Computed values

Crystal; Symmetry; System; Theory; Result
monoclinic Ti-Co compound TiCo5; Cm, No. 8; biaxially strained by +1.5% in the (010) plane; PBEsol+DMFT; electronic specific-heat coefficient γ 57.126 mJ/(mol K²)
monoclinic Mg-Rh-Al compound Mg2Rh3Al5; C2/c, No. 15; -; r²SCAN; "energy above the ground-state hull 97 meV/atom; atomization energy per atom 4.43 eV/atom; electronic DOS g(EF) 0.36 per eV per atom; unrenormalised electronic heat capacity coefficient 8.5 mJ/(mol K²); calculated density 5.30 g/cm3"
monoclinic barium palladium phosphide (BaPd3P2); C2/m, No. 12; -; r²SCAN; "energy above the ground-state hull 49 meV/atom; atomization energy per atom 4.30 eV/atom; electronic DOS g(EF) 0.42 per eV per atom; unrenormalised electronic heat capacity coefficient 5.94 mJ/(mol K²); calculated density 7.77 g/cm3"
monoclinic Sc6C3Se2; C2/m, No. 12; -; r²SCAN; "energy above the ground-state hull 0.0 meV/atom; atomization energy per atom 5.91 eV/atom; electronic DOS g(EF) 0.36 per eV per atom; unrenormalised electronic heat capacity coefficient 9.3 mJ/(mol K²); calculated density 4.06 g/cm3"
trigonal Fe-Au-Sn compound FeAuSn2; P-3m1, No. 164; -; r²SCAN; "energy above the ground-state hull 94 meV/atom; atomization energy per atom 3.63 eV/atom; electronic DOS g(EF) 0.41 per eV per atom; unrenormalised electronic heat capacity coefficient 3.84 mJ/(mol K²); calculated density 9.84 g/cm3; DFT+SOC formation energy 0.011 eV/atom"
hexagonal SnTi4SiC2; P-6m2, No. 187; -; r²SCAN; "energy above the ground-state hull 48 meV/atom; atomization energy per atom 6.06 eV/atom; electronic DOS g(EF) 0.41 per eV per atom; unrenormalised electronic heat capacity coefficient 7.68 mJ/(mol K²); calculated density 5.42 g/cm3; DFT+SOC formation energy -0.820 eV/atom"
Ti2As; Pnma; -; r²SCAN; "energy above the ground-state hull 0.0 meV/atom; atomization energy per atom 5.02 eV/atom; electronic DOS g(EF) 0.78 per eV per atom; unrenormalised electronic heat capacity coefficient 5.55 mJ/(mol K²); calculated density 5.93 g/cm3"
monoclinic MgTeO4; P21/c, No. 14; element: O; harmonic phonons in HSE06 (as a correction to r2SCAN's); "upper-to-lower edge frequency ratio of the lowest phonon band gap (HSE06, 1 if no gap) 1.01; ZPE (HSE06) 78.4 meV/atom; vibrational contribution to the entropy at T = 298 K at the HSE06 level 91.8 J/(mol K); HSE06 harmonic constant-volume heat capacity CV at 298 K 105.6 J/(mol K); phonon band centre ωav of O at the HSE06 level 489 cm-1; ⟨F⟩_O (HSE06) 266 N/m"